1. YZn3As3 (P63/mmc): r²SCAN principal EFG component V_zz at the Y site 1.88 ×10²¹ V/m², η of the EFG at Y 0.00
2. TmPd2Sn (Fm-3m): r²SCAN modulus of elasticity in shear 31.3 GPa, elastic modulus (E) 86.6 GPa, Poisson's ratio 0.39, volumetric mass density 11.1 g cm⁻³, bulk modulus (K) 126 GPa, universal elastic anisotropy index 0.32
3. Zn3TeSe2O4 (P1), no spin: r2SCAN+rVV10 ΔE_f -1.12 eV per atom
4. triclinic In₂ZnTe₂S₂ (P1, No. 1), at a temperature of 600 K: r2SCAN+rVV10 50% quantile of the κ_L-weighted phonon frequency distribution for a 100 nm grain size 36 1/cm, 90% quantile of the κ_L-weighted phonon frequency distribution for a 100 nm grain size 59 1/cm
5. tetragonal AmNaRb₂F₆ (I4/m, No. 87): r²SCAN magnetic moment at the Am site 5.35 Bohr magnetons
6. orthorhombic PdCsCl₃ (Ibam, No. 72): r2SCAN+rVV10 hole effective mass along [100] 5.1 m0, hole effective mass along [010] 11 m0, m_h* (∥ c) 13 m0
7. orthorhombic KRbS (Pnma, No. 62), Rb vacancy, Δμ at the growth limit of lowest defect ΔH_f: r2SCAN+rVV10 with HSE06 band edges (remark: further charges may be stable) defect formation energy with E_F halfway between the VBM and CBM 0.23 eV
8. interface between a-La₀.₉Si₀.₁O₁.₅₅ and 4H-SiC: r2SCAN with hybrid band edges (remark: a learned potential made the glass) hole barrier from 4H-SiC into La₀.₉Si₀.₁O₁.₅₅ 1.887 eV